With PBEsol, we obtain for Ag5Sn [R32] a unit cell volume (hexagonal axes, 18 atoms) of 316.5 Å³.